Computed values

| formula | space group | case | theory | electron band mass [m₀] |
|---|---|---|---|---|
| lead ruthenium oxide (Pb$_2$RuO$_5$) | I4mm, No. 107 | - | r2SCAN+rVV10 | 4.70 |
| lithium protactinium selenide (Li$_2$PaSe$_3$) | Immm, No. 71 | - | r2SCAN+rVV10 | 3.10 |
| BaNi(SeO4)2 | R-3 | - | r2SCAN+U | 0.55 |
| Ag$_2$MnGeTe$_4$ | Pmn2$_1$, No. 31 | - | r2SCAN+rVV10 | 0.58 |
| Cd4Hg2SeTe5 | Cm | - | r2SCAN | 0.05 |
| SnGe6Se8 | R-3 | - | r2SCAN+rVV10 | 0.71 |
| KAc(SeO$_3$)$_2$ | R-3, No. 148 | - | r2SCAN | 1.90 |
| PoBiBr | P3m1, No. 156 | +1% axial strain in the [11-20] direction | r2SCAN+rVV10 | 0.13 |
| strontium holmium copper oxide (SrHo$_2$CuO$_5$) | Pnma, No. 62 | - | r2SCAN | 14.00 |
| SbTeCl | P6$_3$mc, No. 186 | - | r2SCAN+rVV10 | 0.21 |
| tin platinum sulfide (Sn$_2$PtS$_6$) | P-31m, No. 162 | - | OFR2 | 0.71 |
| magnesium niobium vanadium oxide (Mg$_{30}$NbVO$_{32}$) | P4/mmm, No. 123 | - | r2SCAN+U | 0.37 |
| magnesium mercury uranium iodide (MgHgUI$_6$) | P312, No. 149 | - | r2SCAN+rVV10 | 8.30 |
| SrEuO(BO3) | Pnma | - | r2SCAN | 20.00 |
| CdZn$_4$Se$_3$Te$_2$ | Cm, No. 8 | (001)-plane biaxial strain: +1.6% | r2SCAN | 0.11 |
| MgPb$_4$SSe$_4$ | I4/m, No. 87 | pressurized to 1.5 GPa | HSE06 | 0.20 |
| Cs2SiCl5Br | I4mm | - | rMGGAC | 0.69 |
| Tl2ZnF4 | I4/mmm | - | PBEsol | 0.46 |
| Cd2CoF6 | P42/mnm | - | r2SCAN+U | 0.48 |
| Ag2Li2TiS4 | Cm | - | MS-B86bl | 1.36 |
| BaVO$_3$(IO$_3$) | P1, No. 1 | - | r2SCAN | 2.80 |
| SnCl$_3$Br | Pmn2$_1$, No. 31 | pressurized to 2 GPa | PBEsol+D3(BJ) | 0.62 |
| Ba$_2$MgS$_2$Cl$_2$ | I4/mmm, No. 139 | - | PBEsol | 0.85 |
| sodium copper scandium chloride (NaCuScCl$_6$) | C2, No. 5 | - | r2SCAN | 28.00 |
| KFeSe2 | C2/c | - | r2SCAN+rVV10 | 4.50 |
| barium platinum oxide (Ba$_2$PtO$_3$) | Immm, No. 71 | - | r2SCAN | 0.39 |
| InGa$_7$Se$_5$S$_3$ | P3m1, No. 156 | pressurized to 1.5 GPa | rev-vdW-DF2 | 0.13 |
| Ba$_4$SSe$_3$ | R-3m, No. 166 | - | HSE06 | 0.41 |
| cesium rubidium zinc phosphide (CsRbZn$_2$P$_2$) | P-3m1, No. 164 | - | vdW-DF | 0.10 |
| barium selenite (BaSeO$_3$) | P2$_1$/m, No. 11 | - | r2SCAN | 1.40 |
| rubidium thallium bromide (RbTl$_3$Br$_6$) | P2$_1$/c, No. 14 | - | r2SCAN+rVV10 | 6.70 |
| barium strontium tin sulfide (BaSrSnS$_4$) | Ama2, No. 40 | - | r2SCAN+SOC | 0.52 |